r²SCAN+rVV10 shifted to the HSE06 gap gives Cs2TlBr5 (No. 62) an index of refraction along a at a wavelength of 589 nm of 2.03, a refractive index along the b axis at 589 nm of 2.15 and a n_c(589 nm) of 2.06. r²SCAN+rVV10 shifted to the HSE06 gap predicts that C32H36N8O2Tl2 (P-1) has a n(589 nm) at 21° from the a axis of 1.73, a refractive index at 589 nm in a direction 30° from the b axis of 1.79 and a refractive index n for 589 nm light polarised at 42° to the c axis of 1.94. r²SCAN+rVV10 shifted to the HSE06 gap predicts that C4H12BKO12Sr (No. 1) has a refractive index at 589 nm in a direction 21° from the b axis of 1.53, a n(589 nm) at 34° from the a axis of 1.58 and a principal refractive index at 589 nm (axis nearly normal to the ab plane) of 1.62. r²SCAN+rVV10 shifted to the HSE06 gap gives C16H13NO3 (No. 2) a refractive index at 589 nm in a direction 28° from the b axis of 1.55, a n(589 nm) at 29° from the a axis of 2.09 and a refractive index n for 589 nm light polarised at 40° to the c axis of 2.55. r²SCAN shifted to the HSE06 gap predicts that RbTl2Zn2F7 (No. 139) has a RI at 589 nm (polarization ⊥ c) of 1.78 and a n_c(589 nm) of 1.77. r²SCAN shifted to the HSE06 gap predicts that Ba2SrMoO6 (C2/m) has a refractive index along the b axis at 589 nm of 2.18, a n(589 nm) at 5° from the a axis of 2.19 and a principal refractive index at 589 nm (axis nearly normal to the ab plane) of 2.20. r²SCAN+rVV10 shifted to the HSE06 gap predicts that Na3Ba2US6 (No. 12) has a refractive index at 589 nm normal to the ab plane of 2.18, a refractive index along the b axis at 589 nm of 2.25 and an index of refraction along a at a wavelength of 589 nm of 2.26. r²SCAN+rVV10 shifted to the HSE06 gap gives RbAuBr6 (No. 2) a n(589 nm) at 41° from the a axis of 2.40, a refractive index at 589 nm in a direction 38° from the b axis of 2.43 and a refractive index n for 589 nm light polarised at 44° to the c axis of 2.76. r²SCAN+U shifted to the HSE06 gap predicts that Ti3V2O9 (No. 15) has a n_c(589 nm) of 2.57, a refractive index along the b axis at 589 nm of 2.61 and a RI (589 nm, ⊥ bc plane) of 2.63. r²SCAN shifted to the HSE06 gap predicts that PbTmCuSe3 (Pnma) has an index of refraction along a at a wavelength of 589 nm of 3.49, a refractive index along the b axis at 589 nm of 3.67 and a n_c(589 nm) of 3.47. r²SCAN shifted to the HSE06 gap predicts that Pb2BiTaO6 (R-3) has a RI at 589 nm (polarization ⊥ c) of 2.61 and a n_c(589 nm) of 2.63. r²SCAN+rVV10 shifted to the HSE06 gap gives FrEuI3 (No. 63) an index of refraction along a at a wavelength of 589 nm of 1.88, a refractive index along the b axis at 589 nm of 1.85 and a n_c(589 nm) of 1.87. r²SCAN shifted to the HSE06 gap gives Cu2MgO4 (No. 88) a RI at 589 nm (polarization ⊥ c) of 2.98 and a n_c(589 nm) of 3.64. r²SCAN+rVV10 shifted to the HSE06 gap predicts that K3La3PaS8 (No. 166) has a RI at 589 nm (polarization ⊥ c) of 2.21 and a n_c(589 nm) of 2.00. r²SCAN+rVV10 shifted to the HSE06 gap predicts that C28H26N4O6 (No. 2) has a n(589 nm) at 48° from the a axis of 1.56, a refractive index at 589 nm in a direction 19° from the b axis of 1.70 and a refractive index n for 589 nm light polarised at 41° to the c axis of 2.35. r²SCAN+U shifted to the HSE06 gap gives CaLaAgFeO6 (Pc) a n(589 nm) at 10° from the a axis of 3.15, a refractive index along the b axis at 589 nm of 3.19 and a refractive index n for 589 nm light polarised at 27° to the c axis of 3.86. r²SCAN shifted to the HSE06 gap predicts that TlAg5F6 (C2/m) has a refractive index at 589 nm for light polarized almost perpendicular to the bc plane of 2.07, a refractive index n for 589 nm light polarised at 3° to the c axis of 2.11 and a refractive index along the b axis at 589 nm of 2.12. r²SCAN+rVV10 shifted to the HSE06 gap gives FeAt2 (No. 72) an index of refraction along a at a wavelength of 589 nm of 2.63, a refractive index along the b axis at 589 nm of 2.61 and a n_c(589 nm) of 2.82. r²SCAN+U+rVV10 shifted to the HSE06 gap gives Pb3VBr2Cl6 (No. 12) a refractive index n for 589 nm light polarised at 31° to the c axis of 2.06, a refractive index along the b axis at 589 nm of 2.11 and a n(589 nm) at 29° from the a axis of 2.20. r²SCAN+U shifted to the HSE06 gap gives Sr8V6O19 (No. 5) a n(589 nm) at 45° from the a axis of 2.16, a refractive index n for 589 nm light polarised at 45° to the c axis of 2.85 and a refractive index along the b axis at 589 nm of 3.45. r²SCAN+rVV10 shifted to the HSE06 gap predicts that Rb5Nb2S4Br9 (No. 71) has an index of refraction along a at a wavelength of 589 nm of 2.04, a refractive index along the b axis at 589 nm of 2.06 and a n_c(589 nm) of 2.17. r²SCAN+rVV10 shifted to the HSE06 gap predicts that CuSe2Br (No. 14) has a principal refractive index at 589 nm (axis nearly normal to the ab plane) of 3.00, a refractive index along the b axis at 589 nm of 3.46 and a n(589 nm) at 3° from the a axis of 4.18. r²SCAN+rVV10 shifted to the HSE06 gap predicts that calcium bismuthide (Ca3Bi2) (No. 167) has a RI at 589 nm (polarization ⊥ c) of 4.14 and a n_c(589 nm) of 4.64. r²SCAN+rVV10 shifted to the HSE06 gap predicts that ordered BaAgSb0.5P0.5 (No. 187) has a RI at 589 nm (polarization ⊥ c) of 5.11 and a n_c(589 nm) of 3.75.